crystal  symmetry  functional  remark  result
HgMg3SeTe3  #6  r2SCAN meta-GGA  -  cell volume V 258.5 Å³; number of formula units Z 1
SrPb5Te6 (strontium lead telluride)  #12  HSE06 hybrid DFT  -  cell volume V 844.3 Å³; number of atoms in the cell 24
Ti2AlRuN4 (titanium aluminum ruthenium nitride)  #187  HSE03  -  cell volume V 75.41 Å³; number of formula units Z 1; volume per atom 9.426 Å³
HN5Nb2Sc2  #5  r2SCAN meta-GGA  -  cell volume V (20 atoms) 214.4 Å³
3R-MoSSe  R3m  GFN1-xTB (tight binding)  doubtful: it relaxed to a cell whose proportions differ from the given one's by over 8%  cell volume V (hexagonal axes) 167.7 Å³; number of atoms in the cell 9
TiNb2C3 (titanium niobium carbide)  #12  r2SCAN meta-GGA  -  cell volume V 261.6 Å³; number of formula units Z 4
Ag2SiSTe2  Cmc21  HSE06 hybrid DFT  -  cell volume V (24 atoms) 650.6 Å³; volume per atom 27.11 Å³
K4SrHg4C24 (potassium strontium mercury carbide)  #191  DFT (PBEsol)  -  cell volume V 532.6 Å³; number of atoms in the cell 33
Fe3MnO7Si  #173  PBE+U  -  cell volume V 270.2 Å³; number of atoms in the cell 24; volume per atom 11.26 Å³
ThCr2Si2-type BaPd2As2  I4/mmm  PBE+D3  -  cell volume V (10 atoms) 206.6 Å³
CdPb3O4 (cadmium lead oxide)  #99  PBE+D3(BJ)  -  cell volume V 152.2 Å³; number of atoms in the cell 8
A15 AuTa3  -  TM  -  cell volume V 140.1 Å³; number of formula units Z 2
TiRu2FeC  C2/m  DFT (PBEsol)  -  cell volume V (10 atoms) 118.1 Å³; volume per atom 11.81 Å³
O6Pb2Si  #15  r2SCAN meta-GGA  -  cell volume V (Z = 4) 472.7 Å³; volume per atom 13.13 Å³
Sn2SeS  Pmc21  r²SCAN+rVV10  -  cell volume V 207.6 Å³; number of atoms in the cell 8
Cs3Tl2Cl9  R-3c  r²SCAN+rVV10  -  cell volume V (hexagonal axes, 84 atoms) 2549 Å³
YbC6  P63/mmc  r2SCAN meta-GGA  -  cell volume V 143.2 Å³; number of atoms in the cell 14
ZrSn3O8 (zirconium tin oxide)  #8  PET-OMat-S+D3(BJ) (machine-learned potential)  -  cell volume V 348.9 Å³; number of atoms in the cell 24
Bi2O6S  #15  HSE06 hybrid DFT  -  cell volume V (36 atoms) 478.1 Å³
ZnMoF6 (zinc molybdenum fluoride)  #148  r2SCAN meta-GGA  -  cell volume V (hexagonal axes, Z = 3) 315.2 Å³; volume per atom 13.13 Å³
intermetallic PtAu3  #47  PET-OMat-S (machine-learned potential)  -  cell volume V (4 atoms) 69.13 Å³
Zn4SiO6  I-42d  HSE06 hybrid DFT  -  cell volume V 535.0 Å³; number of formula units Z 4; volume per atom 12.16 Å³
As2Ga4PSb  #8  GFN1-xTB (tight binding)  -  cell volume V (16 atoms) 396.2 Å³; volume per atom 24.76 Å³
AlBN2  P-6m2  DFT-LDA  -  cell volume V 47.46 Å³; number of atoms in the cell 4